First-principles data

Compound	Symmetry	Theory	Bulk modulus B0 [GPa]
Rb2Hg3Sn2S8	P21/c	r²SCAN+rVV10	20